DFT results

Rb$_4$DyHo$_3$Se$_8$ [R$\bar{3}$m] | r2SCAN+rVV10 | electron effective mass: 0.51 m_e
Li$_4$Nb$_3$V$_3$Sb$_2$O$_{16}$ [Cm] | r2SCAN+U | electron effective mass: 5.60 m_e
C8H22N2O20 [P-1], at 3 GPa | rev-vdW-DF2 (remark: doubtful) | electron effective mass: 7.23 m_e
KAgMoCl$_6$ [P$\bar{3}$1c] | r2SCAN+U+rVV10 | electron effective mass: 1.30 m_e
Pb$_3$ZnSTe$_3$ [R3m] | r2SCAN | electron effective mass: 1.02 m_e
K(HF)(H$_2$PO$_4$) [P2$_1$/c] | r2SCAN | electron effective mass: 0.54 m_e
C4H16In2N2S7Sb2 [C2/c] | r2SCAN+rVV10 | electron effective mass: 1.70 m_e
C6H7N3 [P21/c] | r2SCAN+rVV10 | electron effective mass: 2.20 m_e